Simulation summary

K2Sc2Bi2S (I4/mmm, #139) / r2SCAN+rVV10 / average atomic basin volume of potassium from Bader analysis: 24.4 Å3 / average atomic basin volume of scandium from Bader analysis: 12.4 Å3 / average atomic basin volume of bismuth from Bader analysis: 58.1 Å3 / average atomic basin volume of sulfur from Bader analysis: 26.6 Å3
Ca2MgPtO6 (C2/m, #12) / r2SCAN meta-GGA / average atomic basin volume of calcium from Bader analysis: 11.8 Å3 / average atomic basin volume of magnesium from Bader analysis: 4.4 Å3 / average atomic basin volume of platinum from Bader analysis: 10.9 Å3 / average atomic basin volume of oxygen from Bader analysis: 12.8 Å3